Simulation summary

compound, space group, functional, remark, result
TaNi2Cu, "I-4m2, tetragonal", EAM (force field), -, cell volume V (Z = 2) 96.69 Å³
ZnTiO3, "Pm-3m, cubic", PBEsol, -, unit cell volume (Z = 1) 54.88 Å³
TlNaH2O2, Pm, PBEsol, -, unit cell volume 85.74 Å³; number of formula units Z 1; volume per atom 14.29 Å³
Hf2CrN3, I4/mmm, PBE, -, unit cell volume (12 atoms) 132.4 Å³; volume per atom 11.03 Å³
YNi4Pb, F-43m, r2SCAN, -, cell volume (24 atoms) 352.8 Å³
CuPt-ordered InGaSb2, -, PBE, -, "volume of the unit cell (hexagonal axes, 12 atoms) 399.3 Å³"
SrCuZnGe2, "I-4m2, tetragonal", r2SCAN, -, volume of the conventional unit cell (10 atoms) 191.7 Å³
Sn4PbS2Se3, "Imm2, orthorhombic", LDA, -, unit cell volume (20 atoms) 498.5 Å³; volume per atom 24.92 Å³
Sb2Au2Sn, "P3m1, trigonal", MS0, -, conventional cell volume 120.4 Å³; number of formula units Z 1; volume per atom 24.07 Å³
Ag8Co, "I4/mmm, tetragonal", EAM (force field), not the ground state, volume of the unit cell 296.0 Å³; number of atoms in the cell 18
Ti3Si, Fm-3m, PBEsol, -, unit cell volume (Z = 4) 240.1 Å³
YMn2Zn, R3m, PET-OMat-S (machine-learned potential), -, "unit-cell volume (hexagonal axes, Z = 3) 222.9 Å³; volume per atom 18.58 Å³"